Calculations on Mn2 P2 Ra1 (I4/mmm) with r2SCAN + SOC yield a magnetocrystalline anisotropy energy per unit volume of 0.44 MJ/m³ and an E_MAE of 0.15 meV per magnetic atom.